formula	symmetry	system	method	remark	result
6H-SZn	P63mc	Zn(i) center	hybrid DFT (HSE06)	further charges may be stable	zero-phonon line energy E_ZPL for capture of a hole by the defect with charge +1 2.33 eV; Franck–Condon shift for hole capture at charge +1 0.85 eV; peak emission energy Eem for hole capture at charge +1 (if radiative) 1.48 eV; 300 K emission peak width (FWHM) for capture of a VBM hole by the +1 charge state 0.52 eV
Ca5Ge3O11	P-1	Ge(i) center	r²SCAN with HSE06 band edges	further charges may be stable	zero-phonon line for electron capture in charge state +4 3.16 eV; relaxation energy for electron capture in charge state +4 1.75 eV; ⟨ħω⟩ (e⁻ capture, initial q = +4) 31 meV; lower limit of the Huang-Rhys parameter for electron capture at q = +4 56.3; classical barrier for nonradiative electron capture in the +4 charge state 0.28 eV; peak emission energy Eem for electron capture at charge +4 (if radiative) 1.41 eV
NaY(PO4)F	C2/m	Mg on Na's site	r²SCAN with HSE06 band edges	-	zero-phonon line energy E_ZPL for capture of a hole by the defect with charge 0 6.43 eV; Franck–Condon shift for hole capture at charge 0 1.69 eV; average phonon energy ⟨ħω⟩ for hole trapping at a defect of charge 0 47 meV; lower limit on the Huang–Rhys factor for hole capture by a center of charge 0 35.6; classical activation energy for non-radiative capture of a hole by the defect with charge 0 3.31 eV; peak emission energy Eem for hole capture at charge 0 (if radiative) 4.73 eV
2H-MoS2	P63/mmc	In on Mo's site	hybrid DFT (HSE06)	further charges may be stable	zero-phonon line for electron capture in charge state 0 1.00 eV; relaxation energy for electron capture in charge state 0 0.04 eV; peak emission energy Eem for electron capture at charge 0 (if radiative) 0.96 eV; photoluminescence linewidth at 300 K for recombination of a conduction-band electron with the defect in charge state 0 0.11 eV
ordered In0.75Al0.25Sb	I-42m	V(Sb) center	r²SCAN+rVV10 with HSE06 band edges	further charges may be stable	zero-phonon line energy E_ZPL for capture of a hole by the defect with charge -1 0.44 eV; Franck–Condon shift for hole capture at charge -1 0.28 eV; average phonon energy ⟨ħω⟩ for hole trapping at a defect of charge -1 7 meV; lower limit on the Huang–Rhys factor for hole capture by a center of charge -1 41.6; classical activation energy for non-radiative capture of a hole by the defect with charge -1 0.02 eV
CdGeO5Pt	C2/c	Ho(Cd) center	r²SCAN with HSE06 band edges	further charges may be stable	zero-phonon line energy E_ZPL for capture of a hole by the defect with charge 0 1.75 eV; Franck–Condon shift for hole capture at charge 0 0.75 eV; average phonon energy ⟨ħω⟩ for hole trapping at a defect of charge 0 62 meV; lower limit on the Huang–Rhys factor for hole capture by a center of charge 0 12.2; classical activation energy for non-radiative capture of a hole by the defect with charge 0 0.33 eV; peak emission energy Eem for hole capture at charge 0 (if radiative) 1.00 eV
tetragonal LaVO4	I41/amd	Cr on V's site	r²SCAN with HSE06 band edges	-	zero-phonon line energy E_ZPL for capture of a hole by the defect with charge 0 2.87 eV; Franck–Condon shift for hole capture at charge 0 1.05 eV; average phonon energy ⟨ħω⟩ for hole trapping at a defect of charge 0 85 meV; lower limit on the Huang–Rhys factor for hole capture by a center of charge 0 12.3; classical activation energy for non-radiative capture of a hole by the defect with charge 0 0.78 eV; peak emission energy Eem for hole capture at charge 0 (if radiative) 1.81 eV
SrPTe3	P21/c	P vacancy	r²SCAN+rVV10 with HSE06 band edges	-	zero-phonon line energy E_ZPL for capture of a hole by the defect with charge -1 1.09 eV
CaF2	Fm-3m	Cu(i) center	hybrid DFT (HSE06)	-	zero-phonon line for electron capture in charge state +2 6.23 eV; relaxation energy for electron capture in charge state +2 2.33 eV; ⟨ħω⟩ (e⁻ capture, initial q = +2) 49 meV; lower limit of the Huang-Rhys parameter for electron capture at q = +2 47.5; classical barrier for nonradiative electron capture in the +2 charge state 1.64 eV; peak emission energy Eem for electron capture at charge +2 (if radiative) 3.90 eV